{"compound": "PrPd2As2(116) slab", "space_group": "I4/mmm", "method": "PBEsol", "specific surface energy [J m-2]": 0.92}
{"compound": "Mo2TaVC4", "space_group": "R-3m", "method": "PBEsol", "lowest zone-centre optic mode frequency (negative when imaginary) [1/cm]": 73.79}
{"compound": "Sc2GaS4(01-15) slab", "space_group": "R-3m", "method": "r2SCAN", "specific surface energy [J m-2]": 0.37}
{"compound": "PbSnI4", "space_group": "C2/m", "method": "r2SCAN+rVV10", "E above hull [meV atom⁻¹]": 0.0, "cohesive energy [eV atom⁻¹]": 2.69, "density ρ [g cm⁻³]": 5.56, "formation energy with SOC [eV atom⁻¹]": -0.574}